| compound | space group | method | remark | bulk modulus divided by modulus of rigidity | longitudinal wave speed cL [km s⁻¹] | transverse wave speed cT [km s⁻¹] | average sound velocity [km s⁻¹] | Debye temperature (ΘD) [K] | κ_min [W/m-K] |
|---|---|---|---|---|---|---|---|---|---|
| Zr4NiCu | I422, #97 | DFT-r2SCAN | metallic, and in good metals electrons carry most of the heat | 7.25 | 4.39 | 1.50 | 1.70 | 191 | 0.58 |
| Y2Pt3Al9 | C2/c, #15 | DFT-r2SCAN | metallic, and in good metals electrons carry most of the heat | 1.53 | 5.80 | 3.43 | 3.80 | 442 | 1.1 |
| LaGaAl2 | Cmcm, #63 | DFT-r2SCAN | metallic, and in good metals electrons carry most of the heat | 1.55 | 5.02 | 2.96 | 3.28 | 348 | 0.77 |
| CaAgAl3 | Cmcm, #63 | DFT-r2SCAN | metallic, and in good metals electrons carry most of the heat | 2.10 | 5.53 | 2.98 | 3.33 | 363 | 0.86 |